Computed values

Compound, Space group, Theory, Result
Zn4As2S, P4/mmm, PBE+D3, cell volume (Z = 1) 135.2 Å³
K3VSe4, I-43m, HSE, cell volume (Z = 2) 511.6 Å³
K3Cu3As2, R-3m, r²SCAN, cell volume (hexagonal axes) 586.8 Å³; number of formula units Z 3; volume per atom 24.45 Å³
Ni3Sn, Pmmn, MACE-MPA-0 (machine-learned potential), cell volume (8 atoms) 103.5 Å³; volume per atom 12.93 Å³